With r2SCAN, we obtain for corundum-type Mg4Ta2O9 (space group P-3c1, No. 165) a magnetic moment per formula unit of 0.00 μB. With PBE+U, we obtain for Ba4AgV3O12 (space group Im-3m, No. 229) a magnetic moment per formula unit of 0.00 μB. With r2SCAN, we obtain for TiMn5O8 (space group C2/m) (remark: another spin order may be lower) a magnetic moment per formula unit of 5.73 μB. With r²SCAN+U+rVV10, we obtain for MnClF2 (space group I4/mcm, No. 140) a magnetic moment per formula unit of 4.0 μB.